{"formula": "orthorhombic Zr3InN", "sg": "Cmcm", "xc": "r2SCAN+rVV10", "unit cell volume [Å³]": 367.4, "number of formula units Z": 4}
{"formula": "cubic YZr3Mn4Fe16", "sg": "P-43m", "xc": "r2SCAN", "unit-cell volume [Å³]": 338.4, "number of atoms in the cell": 24, "volume per atom [Å³]": 14.10}
{"formula": "monoclinic PbSnS2", "sg": "P2_1/c", "xc": "LDA", "unit-cell volume [Å³]": 380.8, "number of atoms in the cell": 16, "volume per atom [Å³]": 23.80}
{"formula": "monoclinic BaMnTaN3", "sg": "P2_1/c", "xc": "r2SCAN", "unit cell volume [Å³]": 392.2, "number of formula units Z": 4}
{"formula": "hexagonal cadmium monosulfide (CdS)", "sg": "P6_3mc", "xc": "optB88-vdW", "unit cell volume [Å³]": 317.5, "number of atoms in the cell": 12}
{"formula": "cubic TiW7", "sg": "Im-3m", "xc": "r2SCAN", "unit cell volume [Å³]": 253.1, "number of formula units Z": 2}
{"formula": "rhombohedral Co2AgAl4", "sg": "R3m", "xc": "PET-OMat-S (machine-learned potential)", "unit cell volume (hexagonal axes) [Å³]": 302.6, "number of formula units Z": 3}
{"formula": "tetragonal Li2AgMnO3", "sg": "P4_2/mnm", "xc": "PBE+U", "unit cell volume [Å³]": 317.8, "number of atoms in the cell": 28, "volume per atom [Å³]": 11.35}
{"formula": "Ag2AlBC2", "sg": "P-6m2", "xc": "PBEsol", "volume of the conventional unit cell [Å³]": 71.40, "number of formula units Z": 1, "volume per atom [Å³]": 11.90}
{"formula": "tetragonal PdSn2", "sg": "I4_1/acd", "xc": "revPBE+D3", "unit-cell volume (48 atoms) [Å³]": 1020, "volume per atom [Å³]": 21.24}
{"formula": "otavite (cadmium(II) carbonate)", "sg": "R-3c", "xc": "PBE", "unit-cell volume (hexagonal axes, Z = 6) [Å³]": 360.0}
{"formula": "RbRu2O4F3", "sg": "Cm", "xc": "r2SCAN+rVV10", "conventional cell volume [Å³]": 279.2, "number of formula units Z": 2}
{"formula": "tetragonal silver gallium ditelluride (AgGaTe2)", "sg": "I-42d", "xc": "r2SCAN", "unit cell volume (16 atoms) [Å³]": 491.2}
{"formula": "orthorhombic CaZn2GaAl", "sg": "F222", "xc": "optPBE-vdW", "unit cell volume (Z = 4) [Å³]": 392.2, "volume per atom [Å³]": 19.61}
{"formula": "cubic Li6NiCl8", "sg": "Fm-3m", "xc": "LDA", "volume of the unit cell [Å³]": 964.4, "number of formula units Z": 4}
{"formula": "hexagonal LaCuZn3", "sg": "P6_3/mmc", "xc": "r2SCAN", "cell volume V (Z = 2) [Å³]": 186.3}
{"formula": "rock-salt magnesium selenide", "xc": "r2SCAN+rVV10", "unit cell volume [Å³]": 161.7, "number of atoms in the cell": 8}
{"formula": "B2 AuZn", "xc": "MS2", "unit cell volume (2 atoms) [Å³]": 30.51}
{"formula": "orthorhombic Zn2PAs3", "sg": "Cmc2_1", "xc": "PET-OMAD-S (machine-learned potential)", "volume of the conventional unit cell [Å³]": 513.3, "number of atoms in the cell": 24}
{"formula": "tetragonal Ni3IrGe2Si2", "sg": "I4mm", "xc": "r2SCAN", "conventional cell volume (Z = 2) [Å³]": 204.6}
{"formula": "tetragonal ScCu4As2", "sg": "P4_2/mnm", "xc": "PBEsol", "unit-cell volume [Å³]": 200.4, "number of atoms in the cell": 14}
{"formula": "orthorhombic CsKPO3F", "sg": "Pnma", "xc": "SevenNet-0 (machine-learned potential)", "cell volume V (Z = 4) [Å³]": 544.0}
{"formula": "rhombohedral Sr3Cu2As2F2", "sg": "R-3m", "xc": "r2SCAN", "unit-cell volume (hexagonal axes, Z = 3) [Å³]": 551.1, "volume per atom [Å³]": 20.41}
{"formula": "zinc-blende gallium mononitride", "sg": "F-43m", "xc": "LAK", "unit-cell volume (8 atoms) [Å³]": 94.32, "volume per atom [Å³]": 11.79}